{"formula": "tetragonal ordered ZnTe0.5Se0.5", "sg": "I-42d, tetragonal", "xc": "r²SCAN+rVV10", "volume V at T = 300 K [Å³/atom]": 25.34, "mass density at 300 K [g/cm^3]": 5.53, "static bulk modulus [GPa]": 59, "K(T = 0 K) [GPa]": 59, "K(T = 300 K) [GPa]": 58, "constant-pressure heat capacity at 300 K [J/(mol K)]": 48.0}
{"formula": "rhombohedral CaPt12B6", "sg": "R-3m, rhombohedral", "xc": "DFT (r2SCAN)", "energy above the convex hull [meV/atom]": 131, "cohesive energy per atom [eV per atom]": 5.96, "total DOS at the Fermi energy [per eV per atom]": 0.30, "Sommerfeld constant without mass enhancement [mJ/(mol K²)]": 13.5, "density ρ [g/cm^3]": 14.55, "energy of formation including the spin-orbit interaction [eV per atom]": -0.277}
{"formula": "triclinic NaI·2H2O", "sg": "P-1, triclinic", "xc": "r²SCAN+rVV10", "constant-volume heat capacity (Cv, 50 K) [J/(mol K)]": 40.0, "constant-volume heat capacity (Cv, 100 K) [J/(mol K)]": 72.0, "constant-volume heat capacity (Cv, 200 K) [J/(mol K)]": 108.0, "constant-volume heat capacity (Cv, 298 K) [J/(mol K)]": 126.4, "constant-volume heat capacity (Cv, 600 K) [J/(mol K)]": 148.0, "constant-volume heat capacity (Cv, 1000 K) [J/(mol K)]": 163.2}
{"formula": "hexagonal Zr3Nb3Sn2Pb", "sg": "P-62m, hexagonal", "xc": "PBEsol+DMFT", "Sommerfeld coefficient γ [mJ/(mol K²)]": 34.128}
{"formula": "Fe3Al2Si3", "sg": "P-1", "xc": "r²SCAN, harmonic", "high-to-low edge ratio of the lowest-lying vibrational band gap at the r2SCAN level (1 if no gap opens)": 1, "r2SCAN ZPE [meV/atom]": 58.1, "DFT (r2SCAN) vibrational entropy at T = 298 K [J/(mol K)]": 150.4}
{"formula": "monoclinic KTbGeS4", "sg": "P2_1, monoclinic", "xc": "r²SCAN+rVV10", "vibrational contribution to the entropy at 50 K [J/(mol K)]": 28.0, "vibrational contribution to the entropy at 100 K [J/(mol K)]": 80.5, "vibrational contribution to the entropy at 200 K [J/(mol K)]": 166.6, "vibrational contribution to the entropy at 298 K [J/(mol K)]": 227.5, "vibrational contribution to the entropy at 600 K [J/(mol K)]": 343.7, "vibrational contribution to the entropy at 1000 K [J/(mol K)]": 431.2}
{"formula": "rhombohedral Rb3KLi2Fe2F12", "sg": "R3m, rhombohedral", "xc": "r²SCAN, quasi-harmonic to first order, at constant pressure, with the electrons' part, if any", "r2SCAN isobaric heat capacity at 300 K [J/(mol K)]": 464}
{"formula": "orthorhombic Ni2CuAl", "sg": "Pmmm, orthorhombic", "xc": "PET-OMAD-S (machine-learned potential)", "lowest optical-branch frequency at the BZ center (negative for an imaginary mode) [1/cm]": 182.6, "isotropically averaged linear thermal expansion coefficient (TEC) at 300 K [ppm/°C]": 12.16, "thermodynamic Grüneisen parameter γth at 300 K": 1.880, "CP(T = 300 K) [J/(mol K)]": 92.12, "third-law entropy at 298.15 K [J/(mol K)]": 106.28}
{"formula": "tetragonal HfNi2B2", "sg": "I4/mmm, tetragonal", "xc": "r²SCAN, harmonic, at constant volume", "harmonic heat capacity CV at 298 K (r2SCAN) [J/(mol K)]": 99.0}
{"formula": "tetragonal ordered Ba0.5Sr0.5Zn", "sg": "P4/mmm, tetragonal", "xc": "DFT (r2SCAN)", "energy above the convex hull [meV/atom]": 50, "cohesive energy per atom [eV per atom]": 1.85, "total DOS at the Fermi energy [per eV per atom]": 0.66, "Sommerfeld constant without mass enhancement [mJ/(mol K²)]": 3.08, "density ρ [g/cm^3]": 4.69}
{"formula": "rhombohedral ordered Hg0.5Cd0.5Br2", "sg": "R-3m, rhombohedral", "xc": "r²SCAN+rVV10, harmonic, at constant volume", "harmonic heat capacity CV at 298 K (r2SCAN) [J/(mol K)]": 73.2}
{"formula": "Sr2V3O9", "sg": "Cc", "xc": "r²SCAN+U", "constant-volume heat capacity (Cv, 50 K) [J/(mol K)]": 52, "constant-volume heat capacity (Cv, 100 K) [J/(mol K)]": 125, "constant-volume heat capacity (Cv, 200 K) [J/(mol K)]": 214, "constant-volume heat capacity (Cv, 298 K) [J/(mol K)]": 262, "constant-volume heat capacity (Cv, 600 K) [J/(mol K)]": 318, "constant-volume heat capacity (Cv, 1000 K) [J/(mol K)]": 337}